Calculated properties

rhombohedral LiScHf2O6 in R3, No. 146
functional: HSE06 hybrid DFT
V/N: 11.7 A^3/atom

triclinic C6H12N2O4Pd in P-1, No. 2
functional: r2SCAN+rVV10
minimum nitrogen–hydrogen bond distance d_min: 1.03 Å
minimum hydrogen–carbon bond distance d_min: 1.09 Å
minimum carbon–oxygen bond distance d_min: 1.23 Å
minimum palladium–oxygen bond distance d_min: 2.03 Å